r²SCAN gives Hf6MnCo5 in Cmmm, #65 an electrons per atom (filled shells, Hf 5d) of 3.2, a band centre from the Fermi level (filled shells, Hf 5d) of -2.47 eV, an electrons per atom (filled shells, Mn 3d) of 6.0, a band centre from the Fermi level (filled shells, Mn 3d) of -1.20 eV, an electrons per atom (filled shells, Co 3d) of 7.8 and a band centre from the Fermi level (filled shells, Co 3d) of -2.37 eV.

r²SCAN gives HoPd2Ge2 in I4/mmm, #139 a resistivity at 300 K (a) of 33 μΩ cm and a resistivity at 300 K (c) of 13 μΩ cm.

r2SCAN+U gives Cu2FeF6 in P-1, #2 a largest atomic moment of 4.05 μB, a magnetisation of 0.09 T and a size of the spin polarisation at Fermi level of 100 %.

r2SCAN+U gives KPu2Cl6 in P-31m, #162 a field gradient Vzz (K) of 0.25 ×10²¹ V/m², a field gradient's asymmetry (K) of 0.05, a quadrupole coupling size (K) of 0.366 MHz, a highest NQR line (K) of 0.183 MHz, a field gradient Vzz (Cl) of -3.57 ×10²¹ V/m² and a field gradient's asymmetry (Cl) of 0.20.

r2SCAN+D3(BJ) gives CaAg2SiS4 in I222, #23 an electron effective mass of 0.30 m_e.

r2SCAN+rVV10 predicts that Sr2Ag4InBi3 in P-4m2, #115 has a mean Bader charge (Sr) of 1.43 e, a mean Bader charge (Ag) of -0.35 e, a mean Bader charge (In) of 0.06 e and a mean Bader charge (Bi) of -0.51 e.

r²SCAN gives ScNiPdSn in F-43m, #216 a colour CIELAB (L*) of 72, a colour CIELAB (a*) of 5, a colour CIELAB (b*) of 3 and a colour CIELAB (C*) of 6.

r2SCAN+rVV10 gives LaTh4Se5 in C2/m, #12 a mean Bader basin volume (La) of 22.8 Å³, a mean Bader basin volume (Th) of 24.2 Å³ and a mean Bader basin volume (Se) of 28.7 Å³.

r2SCAN+rVV10 predicts that FeTaTe2 in P2_1/c, #14 has a mean Bader charge (Fe) of 0.04 e, a mean Bader charge (Ta) of 1.09 e and a mean Bader charge (Te) of -0.57 e.

r²SCAN predicts that CrRhPt14 in P4/mmm, #123 (remark: metallic, and in good metals electrons carry most of the heat) has a bulk over shear modulus of 3.34, a longitudinal sound speed of 4.26 km/s, a transverse sound speed of 1.97 km/s, a mean sound speed of 2.22 km/s, a Debye temperature of 267 K and a minimum lattice thermal conductivity of 0.75 W/(m K).

HSE06 with spin–orbit coupling predicts that the In0.0625Al0.9375As0.8125P0.1875/Al0.875In0.125As heterojunction, (001) orientation, at the in-plane lattice constant of GaAs has an electron barrier from the first layer into the second of 0.056 eV, a hole barrier from the first layer into the second of -0.171 eV, a computed first layer's gap of 1.985 eV and a computed second layer's gap of 1.869 eV.

PET-OMat-S (machine-learned potential) predicts that FeAl in Imma, #74 (at 4 GPa) (remark: without LO-TO splitting) has a highest zone-center phonon of 390 cm-1.